- Sr4AgZn2 [I4/mmm]: r2SCAN electric field gradient (EFG) V_zz at silver nuclei 5.58 ×10²¹ V/m², electric field gradient asymmetry η at the silver nucleus 0.00
- SrCa2SnSe4 [P2/m, #10]: r2SCAN+rVV10 electric field gradient (EFG) V_zz at strontium nuclei -0.86 ×10²¹ V/m², electric field gradient asymmetry η at the strontium nucleus 0.20, magnitude of C_Q(Sr) 6.34 MHz, position of the highest-frequency peak in the strontium NQR spectrum 1.05 MHz, electric field gradient (EFG) V_zz at tin nuclei 0.31 ×10²¹ V/m², electric field gradient asymmetry η at the tin nucleus 0.37